Simulation summary

When negative charge carriers (e⁻) in Rb2LiPO4 in Cmc21 is calculated with HSE06 + SOC, the thermopower S with 1e+18 carriers/cm³ at 600 K is -484 uV/K, the thermopower S with 1e+19 carriers/cm³ at 600 K is -288 uV/K and the thermopower S with 1e+20 carriers/cm³ at 600 K is -117 uV/K.
When NaSeO2Cl in P21/m is calculated with r2SCAN shifted to the HSE06 gap, the long-wavelength refractive index is 1.96, the ε∞ is 3.83, the refractive index at a wavelength of 589 nm is 2.03, the Δn(λ → ∞) is 0.353, the birefringence at 589 nm is 0.428 and the constringence is 17.
When Ag3InAl2Se6 in I-4 is calculated with r2SCAN+rVV10 and r2SCAN, the elastic tensor component C11 is 74.9 GPa, the elastic tensor component C12 is 52.8 GPa, the elastic tensor component C13 is 52.8 GPa, the elastic tensor component C33 is 67.0 GPa, the elastic tensor component C44 is 16.2 GPa and the elastic tensor component C66 is 22.9 GPa.
When Fe2SeS in P4mm is calculated with r2SCAN+rVV10, the one-dimensional r.m.s. amplitude of vibration of iron atoms at 298 K is 0.111 Å, the one-dimensional r.m.s. amplitude of vibration of selenium atoms at 298 K is 0.112 Å and the one-dimensional r.m.s. amplitude of vibration of sulfur atoms at 298 K is 0.111 Å.
When BaPd5Si2 in Immm is calculated with DFT (r2SCAN), the density of states at the Fermi energy is 0.42 per eV per atom.
We ran r2SCAN + SOC on negative charge carriers (e⁻) in Hg2BeTe3 in Cmc21 (remark: The undoped crystal's own electrons and holes change the coefficient by 10 μV/K or more up to 10¹⁸ per cm³ at 900 K, and the second set's often at heavier doping and lower temperature too. Those values hang on the gap, and on giving electrons and holes the same relaxation time. r2SCAN usually makes a gap too narrow. HSE06 gives these bands a gap of 0.93 eV) and found that its thermopower S with 1e+18 carriers/cm³ at 300 K is -172 uV/K, its thermopower S with 1e+19 carriers/cm³ at 300 K is -60 uV/K and its thermopower S with 1e+20 carriers/cm³ at 300 K is -48 uV/K.
We ran r2SCAN+rVV10 on AuGaCl5 in C2/c and found that its Fermi-level DOS including spin-orbit effects is 0.06 per eV per atom.
When 2H-tungsten ditelluride (uniaxially strained by +1.5% along [11-20], zero transverse strain) is calculated with MN12-SX (remark: doubtful), the strong-absorption edge at α = 10 × 10⁴ cm⁻¹ is 1.609 eV.
We ran MS-B86bl on Hf2NbC3 in P-3m1 and found that its mean atomic volume is 12.0 A^3/atom.
We ran DFT (r2SCAN) on TaBO4 in I41/amd (temperature: 300, grain: 1000) and found that its κph ∥ c (300 K, BTE, r2SCAN) is 51.97 W m⁻¹ K⁻¹.
We ran DFT (r2SCAN) on LaIrGe in I41md and found that its phonon energy ħω below which 50% of the resistivity ρ(77 K) arises is 8.3 meV.
We ran DFT (r2SCAN) on SrCuSi3 in I4mm and found that its unscreened free-electron (Drude) plasma energy is 5.36 eV, its lowest principal unscreened plasma frequency is 2.33 eV, its lowest-energy plasmon is 14.89 eV, its solar absorptance of an opaque sample is 42 %, its luminous transmittance T_lum for a 10 nm thin film is 19 % and its hyperbolic bandwidth is 0.05 eV.
We ran r2SCAN+rVV10 on TaNi2Te2Se in P21/m and found that its volume-specific absorption cross-section σ_abs/V of a small sphere in H₂O (400–700 nm) is 11 μm²/μm³ and its volume-specific absorption cross-section σ_abs/V of a small sphere in H₂O (700–1350 nm) is 4.5 μm²/μm³.
When electrons in GeBr2F10 in P21/c is calculated with HSE06 + SOC, the maximum PF/τ at 300 K is 5.1 ×10¹⁰ W/(m K² s), the maximum PF/τ at 600 K is 11 ×10¹⁰ W/(m K² s) and the maximum PF/τ at 900 K is 14 ×10¹⁰ W/(m K² s).
We ran DFT (r2SCAN) on TbMn2Ge2 in I4/mmm and found that its abs(CQ) for Ge is 44.2 MHz and its highest nuclear quadrupole resonance frequency of germanium is 7.36 MHz.
We ran DFT (r2SCAN) on Cu13Al3 in P4/mmm and found that its calculated band-gap energy is 0.00 eV.
We ran r2SCAN+rVV10 on Cs4HTeI in I4mm and found that its valence-band separation Ev1 − Ev2 is 0.00 eV.
We ran DFT (r2SCAN) on LaPd4CuZn2 in R-3m and found that its calculated band-gap energy is 0.00 eV.
We ran DFT (r2SCAN) on Co3GaGe2 in P6/mmm and found that its ΔEf is -0.12 eV/atom.
We ran r2SCAN+rVV10 on (C12H14N2)Cl2 in P-1 and found that its m*h (∥ [110]) is 3.5 m₀, its hole mass mh at 26 degrees from [1−11] is 11 m₀ and its hole mass mh at 18 degrees from [1−1−1] is 23 m₀.
When C21H16O in P-1 is calculated with r2SCAN+rVV10, the conduction-band effective mass is 5.40 m₀.
When Pt2FeAl in P4/mmm is calculated with DFT (r2SCAN), the bulk elastic modulus is 210 GPa.
When Mg3AuAl3Si2 in P-62m is calculated with DFT (r2SCAN), the density of states at the Fermi energy is 0.21 per eV per atom.
We ran r2SCAN+U on Tl2AcNp3O12 in C2/m and found that its largest on-site spin moment (sphere-integrated) is 0.91 μB, its splitting between spin-up and spin-down bands averaged over the top 1 eV of filled states is 0.029 eV, its average spin splitting within 1 eV above the conduction band minimum is 0.023 eV and its energy of the most stable non-altermagnetic spin configuration with respect to the most stable altermagnetic one is 0.0 meV per magnetic atom.